First-principles data

When Al$_{4}$SnSe$_{7}$ [Pc] is calculated with r2SCAN+rVV10 shifted to the HSE06 gap, the onset of direct absorption at 1 per μm is 3.44 eV, the calculated onset above band gap is 0.23 eV, the onset of direct absorption at 10 per μm is 3.61 eV, the direct absorption at 589 nm is 0.00 per μm and the efficiency of an ideal solar cell 0.5 μm thick by direct absorption is 1.4 %.
When KMgCrBr6 [P-31c] is calculated with r2SCAN+U+rVV10 shifted to the HSE06 gap, the onset of direct absorption at 1 per μm is 3.31 eV, the calculated onset above band gap is 0.03 eV, the onset of direct absorption at 10 per μm is 3.43 eV, the direct absorption at 589 nm is 0.00 per μm and the efficiency of an ideal solar cell 0.5 μm thick by direct absorption is 2.2 %.
When SrBi2F8 [C2/m] is calculated with r2SCAN shifted to the HSE06 gap, the onset of direct absorption at 1 per μm is 6.40 eV, the calculated onset above band gap is 0.56 eV, the onset of direct absorption at 10 per μm is 6.46 eV, the direct absorption at 589 nm is 0.00 per μm and the efficiency of an ideal solar cell 0.5 μm thick by direct absorption is 0.0 %.
We ran r2SCAN+rVV10 shifted to the HSE06 gap on S$_{4}$I$_{2}$O$_{15}$ [P1] and found that its onset of direct absorption at 1 per μm is 4.25 eV, its calculated onset above band gap is 0.51 eV, its onset of direct absorption at 10 per μm is 4.89 eV, its direct absorption at 589 nm is 0.00 per μm and its efficiency of an ideal solar cell 0.5 μm thick by direct absorption is 0.0 %.
We ran r2SCAN shifted to the HSE06 gap on CuTeF$_{6}$ [P$\bar{1}$] and found that its onset of direct absorption at 1 per μm is 2.99 eV, its calculated onset above band gap is 0.33 eV, its onset of direct absorption at 10 per μm is 3.03 eV, its direct absorption at 589 nm is 0.00 per μm and its efficiency of an ideal solar cell 0.5 μm thick by direct absorption is 4.1 %.
When Cs$_{2}$BeBr$_{4}$ [P2$_{1}$/m] is calculated with r2SCAN+rVV10 shifted to the HSE06 gap, the onset of direct absorption at 1 per μm is 6.11 eV, the calculated onset above band gap is 0.41 eV, the onset of direct absorption at 10 per μm is 6.76 eV, the direct absorption at 589 nm is 0.00 per μm and the efficiency of an ideal solar cell 0.5 μm thick by direct absorption is 0.0 %.
When Ba$_{3}$Pa$_{2}$O$_{5}$N$_{2}$ [I4/mmm] is calculated with r2SCAN shifted to the HSE06 gap, the onset of direct absorption at 1 per μm is 3.65 eV, the calculated onset above band gap is 0.30 eV, the onset of direct absorption at 10 per μm is 3.98 eV, the direct absorption at 589 nm is 0.00 per μm and the efficiency of an ideal solar cell 0.5 μm thick by direct absorption is 0.7 %.
When Sn$_{3}$W(PO$_{4}$)$_{6}$ [R3] is calculated with r2SCAN shifted to the HSE06 gap, the onset of direct absorption at 1 per μm is 4.27 eV, the calculated onset above band gap is 0.06 eV, the onset of direct absorption at 10 per μm is 4.52 eV, the direct absorption at 589 nm is 0.00 per μm and the efficiency of an ideal solar cell 0.5 μm thick by direct absorption is 0.0 %.
We ran r2SCAN+U shifted to the HSE06 gap on Mg2SnVO6 [P1] and found that its onset of direct absorption at 1 per μm is 2.98 eV, its calculated onset above band gap is 0.26 eV, its onset of direct absorption at 10 per μm is 3.10 eV, its direct absorption at 589 nm is 0.00 per μm and its efficiency of an ideal solar cell 0.5 μm thick by direct absorption is 3.5 %.
When LiTaTeO6 [R3] is calculated with r2SCAN shifted to the HSE06 gap, the onset of direct absorption at 1 per μm is 4.69 eV, the calculated onset above band gap is 0.39 eV, the onset of direct absorption at 10 per μm is 5.23 eV, the direct absorption at 589 nm is 0.00 per μm and the efficiency of an ideal solar cell 0.5 μm thick by direct absorption is 0.0 %.
When MnBO3 [P21/m] is calculated with r2SCAN+U shifted to the HSE06 gap, the onset of direct absorption at 1 per μm is 3.07 eV, the calculated onset above band gap is 0.21 eV, the onset of direct absorption at 10 per μm is 3.45 eV, the direct absorption at 589 nm is 0.00 per μm and the efficiency of an ideal solar cell 0.5 μm thick by direct absorption is 3.9 %.
When trifluorosulfonium tetrafluoroborate ((SF$_{3}$)(BF$_{4}$)) [Pnma] is calculated with r2SCAN+rVV10 shifted to the HSE06 gap, the onset of direct absorption at 1 per μm is 7.60 eV, the calculated onset above band gap is 0.02 eV, the onset of direct absorption at 10 per μm is 7.64 eV, the direct absorption at 589 nm is 0.00 per μm and the efficiency of an ideal solar cell 0.5 μm thick by direct absorption is 0.0 %.